First-principles data

Mg2Hf5O12 [No. 2]; PBE; unit-cell volume 225.2 Å³; number of formula units Z 1
Sn2SiGeO8 [No. 44]; PBEsol; unit-cell volume 250.3 Å³; number of atoms in the cell 24
TlCl2 [No. 140]; r2SCAN+rVV10; unit-cell volume (Z = 8) 730.8 Å³
In3As2Sb [No. 119]; PBEsol; unit-cell volume (12 atoms) 360.9 Å³
NiAg3Cu4 [No. 8]; EAM (force field); unit-cell volume (Z = 2) 226.0 Å³
Cs6BaO4 [No. 186]; r2SCAN+rVV10; unit-cell volume 606.8 Å³; number of atoms in the cell 22
cubic indium phosphide [No. 216]; r²SCAN; unit-cell volume (Z = 4) 205.7 Å³; volume per atom 25.72 Å³
K2B4O7 [P-1]; MS2; unit-cell volume (Z = 4) 621.4 Å³
Ti2Cd [No. 139]; r²SCAN; unit-cell volume (6 atoms) 109.0 Å³; volume per atom 18.17 Å³
NaB15 [Imma]; revTPSS; unit-cell volume 500.5 Å³; number of formula units Z 4
La3GdY4Bi4 [No. 12]; SevenNet-0 (machine-learned potential); unit-cell volume (Z = 2) 744.8 Å³
CoNi3Si8 [No. 47]; PET-OMAD-S (machine-learned potential); unit-cell volume (Z = 1) 154.0 Å³
LiMn2Ir4Ga [No. 166]; r²SCAN; unit-cell volume (hexagonal axes) 319.2 Å³; number of atoms in the cell 24
Ta3W2Mo4 [No. 139]; r2SCAN+rVV10; unit-cell volume (Z = 2) 292.1 Å³; volume per atom 16.23 Å³
zinc-blende CdS [F-43m]; r²SCAN; unit-cell volume 203.1 Å³; number of formula units Z 4
Ca12Mg6Sb4As2S9 [No. 12]; r2SCAN+rVV10; unit-cell volume 1620 Å³; number of formula units Z 2
BaNiSi3O9 [No. 188]; r²SCAN; unit-cell volume 353.6 Å³; number of formula units Z 2; volume per atom 12.63 Å³
calcium stannate (CaSnO3) [No. 12]; PBEsol; unit-cell volume 274.3 Å³; number of formula units Z 4; volume per atom 13.71 Å³
Ru3NiCo3 [No. 160]; PET-OMat-S (machine-learned potential); unit-cell volume (hexagonal axes) 258.1 Å³; number of atoms in the cell 21
Ba2SF2 [No. 164]; r2SCAN+rVV10; unit-cell volume 123.1 Å³; number of formula units Z 1; volume per atom 24.62 Å³
PtIrTe4 [No. 10]; r2SCAN+rVV10; unit-cell volume (Z = 1) 148.0 Å³
BaSrGe [No. 216]; vdW-DF2; unit-cell volume (Z = 4) 518.3 Å³; volume per atom 43.20 Å³
Mn4Ir3RhSi4 [No. 6]; PET-OMat-S (machine-learned potential); unit-cell volume (12 atoms) 167.5 Å³; volume per atom 13.96 Å³
B2SO6 [No. 122]; PBE0; unit-cell volume 359.3 Å³; number of formula units Z 4
Sr2Cu3O5 [No. 65]; MACE-MPA-0 (machine-learned potential); unit-cell volume (Z = 2) 271.8 Å³
AuPd [No. 141]; r2SCAN+D3(BJ)-ATM; unit-cell volume (Z = 4) 128.3 Å³
Be2Cr2Co [No. 58]; PBE; unit-cell volume (Z = 4) 197.4 Å³
tin monosulfide (SnS) [No. 194]; MACE-MPA-0 (machine-learned potential); unit-cell volume 101.4 Å³; number of atoms in the cell 4; volume per atom 25.35 Å³
Sn3SeS5 [No. 146]; HSE06+D3(BJ); unit-cell volume (hexagonal axes, 27 atoms) 601.2 Å³
LiAlS4 [P21/c]; r²SCAN; unit-cell volume (12 atoms) 203.3 Å³
NbO2F [Imma]; PBEsol; unit-cell volume 242.4 Å³; number of atoms in the cell 16
ZrVW [No. 74]; r2SCAN+rVV10; unit-cell volume (Z = 4) 207.8 Å³